## Mg$_3$WO$_6$ (space group P2$_1$/c, No. 14), (011)-oriented surface
DFT (r2SCAN) results
surface energy per unit area: 1.26 J/m²

## silver copper sulfide (AgCuS) (space group Pnma, No. 62)
r2SCAN + spin-orbit coupling results
remark: The undoped crystal's own electrons and holes change the coefficient by 10 μV/K or more up to 10¹⁸ per cm³ at 600 K and up to 10¹⁹ at 900 K, and the second set's often at heavier doping and lower temperature too. Those values, of which some even have their sign reversed, hang on the gap, and on giving electrons and holes the same relaxation time. r2SCAN usually makes a gap too narrow
intrinsic carrier concentration at room temperature: 1.2e+14 cm⁻³
intrinsic carrier concentration at 600 K: 2.3e+17 cm⁻³
intrinsic carrier concentration at 900 K: 4.1e+18 cm⁻³

## CdGeAs$_2$(100) (I-42d) grown on AlInAs$_2$(001) (P-4m2) [zincblende (100)], lattice match 4
r2SCAN+rVV10 with dielectric-dependent hybrid r2SCAN band edges results
remark: not checked against measurements
E$_v$(CdGeAs$_2$) - E$_v$(AlInAs$_2$): 0.28 eV
E$_c$(CdGeAs$_2$) - E$_c$(AlInAs$_2$): -0.85 eV

## BaCu2P4 (space group Fddd)
r2SCAN + spin-orbit coupling results
remark: The undoped crystal's own electrons and holes change the coefficient by 10 μV/K or more up to 10²¹ per cm³ at 300 K, up to 10²¹ at 600 K and up to 10²¹ at 900 K, and the second set's often at heavier doping and lower temperature too. Those values, of which some even have their sign reversed, hang on the overlap, and on giving electrons and holes the same relaxation time. r2SCAN can close a real gap. HSE06 gives these bands no gap
undoped a-axis Seebeck coefficient at room temperature: 2 μV/K
undoped a-axis Seebeck coefficient at 600 K: 8 μV/K
undoped a-axis Seebeck coefficient at 900 K: 8 μV/K
Seebeck coefficient S$_b$ of the undoped material at room temperature: -2 μV/K
Seebeck coefficient S$_b$ of the undoped material at 600 K: 4 μV/K
Seebeck coefficient S$_b$ of the undoped material at 900 K: 12 μV/K

## AgAlGeSe4 (space group I-4)
DFT (PBEsol) results
softest optical mode frequency at q = 0 (negative if unstable): 50.79 cm-1
average electronic part of the relative permittivity: 8.835
orientation-averaged phonon thermal conductivity at room temperature: 2.452 W/(m·K)
in-plane (⊥ c) lattice thermal conductivity at room temperature: 2.351 W/(m·K)
κ$_{ph}$ ∥ c at room temperature: 2.653 W/(m·K)
directionally averaged lattice thermal conductivity at room temperature without isotope scattering: 2.478 W/(m·K)

## K$_2$ZnTiSe$_4$ (space group I-4, No. 82)
r2SCAN+rVV10 results
calculated band gap: 1.62 eV

## Al5As4Sb (space group Imm2), +1.2% biaxial strain in the (001) plane
GFN1-xTB (tight binding) results
total energy per atom referenced to zero strain: 1.402 meV atom⁻¹
average in-plane stress (tensile positive): 0.805 GPa

## PrMg(100) (Pm-3m) on W(100) (Pm-3n)
r2SCAN+rVV10 results
work per unit area to separate the interface into two free surfaces: 3.11 J/m²
shortest interfacial contact distance: 2.89 angstrom
Φ(PrMg) − Φ(W): -2.54 eV

## cotunnite hafnia
r2SCAN + spin-orbit coupling results
valence-band spin splitting: 0.00 meV
spin-splitting parameter α of the valence band: 0.00 eV Å
conduction-electron spin splitting: 0.00 meV
k-linear conduction-band spin-splitting coefficient: 0.00 eV Å

## Mg4GaSn5 (space group P4/mmm), (110) surface, 9.4 Å film
DFT (r2SCAN) results
vacuum work function: 4.00 eV

## ZrMo2O8 (space group C2/m), -0.8% uniaxial strain along [001]
DFT (r2SCAN) results
CBM effective mass: 1.00 m0

## rutile tin dioxide (space group P4$_2$/mnm, No. 136), antimony–vacancy complex (Sb$_{\mathrm{Sn}}$–Va$_{\mathrm{O}}$)
PBE0 results
pair binding energy for (Sb$_{\mathrm{Sn}}$-Va$_{\mathrm{O}}$)$^{+3}$ from Sb$_{\mathrm{Sn}}^{+1}$ + Va$_{\mathrm{O}}^{+2}$ (energy cost of separating the pair): -1.02 eV
pair binding energy for (Sb$_{\mathrm{Sn}}$-Va$_{\mathrm{O}}$)$^{+1}$ from Sb$_{\mathrm{Sn}}^{+1}$ + Va$_{\mathrm{O}}^{0}$ (energy cost of separating the pair): 0.65 eV